Calculated properties

We ran r²SCAN on Ni4Pt3Co (#44) (remark: another spin order may be lower) and found that its total spin moment per formula unit is 6.51 μB.

When FeLa2NaO6 (#148) is calculated with r²SCAN (remark: other calculations of this phase find no net moment), the total spin moment per formula unit is 3.0 μB.

When CoMn2B4 (#47) is calculated with r²SCAN, the total spin moment per formula unit is 0.00 μB.

When CoRh2Mo (#139) is calculated with PBEsol (remark: another spin order may be lower), the total spin moment per formula unit is 1.46 μB.

When Mg4Mn3Ga3 (Cmcm) is calculated with r²SCAN, the total spin moment per formula unit is 0.00 μB.

We ran r²SCAN on MgBaB2O5 (#5) and found that its total spin moment per formula unit is 0.00 μB.

We ran r²SCAN on LiMg2V3Fe2Ir4 (P-3m1) and found that its total spin moment per formula unit is 0.00 μB.

We ran r²SCAN on AlW2C (#194) (remark: the magnetic order is undecided) and found that its total spin moment per formula unit is 0.61 μB.